Calculated properties

compound & space group & system & functional & γ [mJ/(mol K²)] \\
\hline
NbHf$_{2}$Si & P4/mmm & - & PBEsol+DMFT & 8.284 \\
Co$_{2}$Ge & Pnma & - & PBEsol+DMFT & 20.421 \\
Ni$_{2}$ZrSi$_{2}$ & I4/mmm & (001) plane strained biaxially by +1% & PBEsol+DMFT & 6.255 \\
Pt$_{2}$TiS$_{3}$Se$_{3}$ & Cm & - & PBEsol+DMFT & 0.639 \\
MoVGe$_{4}$ & C2/m & - & PBEsol+DMFT & 7.038 \\
Cu$_{3}$Rh & Pmmm & - & PBEsol+DMFT & 10.888 \\
HfNi4Au & F-43m & - & PBEsol+DMFT & 13.764 \\
Mn$_{7}$CoB$_{4}$ & Amm2 & - & PBEsol+DMFT & 59.59 \\